First-principles data

formula & symmetry & system & functional & remark & solution energy at the solubility limit [eV] & volume change [Å³ per solute atom] \\
\hline
YNi12B6 & R-3m & dilute Si solute & r2SCAN & it replaces B & 0.73 & 7.2 \\
Al3Mn2 & P4_132, cubic & dilute Pd solute & r2SCAN & it replaces Al & 0.43 & 0.1 \\